Calculated properties

Q: What does DFT (PBEsol) give for SrCaAg₂AsP (P-3m1) ((2,2) superlattice)?
A: The heat of formation is -0.77 eV/atom.

Q: What does DFT (PBEsol) give for RuCuZn2 (P4/mmm)?
A: The heat of formation is -0.09 eV/atom.

Q: What does DFT (PBEsol) give for NbMoSnC (P-3m1)?
A: The heat of formation is -0.30 eV/atom.

Q: What does r2SCAN+D3(BJ) give for a 2D slab of Hf₂ZrTaS₈ (C2/m) (layer count 1)?
A: The heat of formation is -1.62 eV/atom.

Q: What does PET-MAD-S 1.6 (machine-learned potential) give for Pb₃SnTe₄ (C2/m)?
A: The heat of formation is -0.46 eV/atom.

Q: What does r2SCAN+SOC give for Hf2ZrRu3Ge2Si (Amm2)?
A: The heat of formation is -0.91 eV/atom.

Q: What does r2SCAN meta-GGA give for SrHg2F8 (I422)?
A: The heat of formation is -2.07 eV/atom.

Task: estimate the r2SCAN meta-GGA result for W₇Al (Im-3m).
Answer: heat of formation 0.09 eV/atom

Q: What does r2SCAN+D3(BJ) give for ordered AlSe₀.₅S₀.₅ (R3m)?
A: The heat of formation is -0.92 eV/atom.

Q: What does r2SCAN meta-GGA give for KBa2SrCrTiRu2O12 (Cmme)?
A: The heat of formation is -2.40 eV/atom.

Q: What does vdW-DF2 give for lutetium manganite (LuMnO₃) (P6₃cm)?
A: The heat of formation is -2.99 eV/atom.

Task: estimate the r2SCAN meta-GGA result for Ta₄NbC₄ (I4/m).
Answer: heat of formation -0.70 eV/atom

Q: What does r2SCAN+U give for PuTiF₇ (P2₁)?
A: The heat of formation is -3.88 eV/atom.

Task: estimate the r2SCAN+rVV10 result for NaYSn2Cl8 (P2/m).
Answer: heat of formation -1.82 eV/atom

Q: What does r2SCAN meta-GGA give for Ba₇CuAu₄ (Cm)?
A: The heat of formation is -0.51 eV/atom.

Task: estimate the r2SCAN+SOC result for MgAgZn2Se4 (I-42m).
Answer: heat of formation -0.72 eV/atom